First-principles data

Q: What does HSE06 give for Ni2AuCuSn4 (P312) (remark: doubtful: it includes the strain energy of another functional's geometry)?
A: The E − E(P-3m1 ordering) is 8.398 meV atom⁻¹.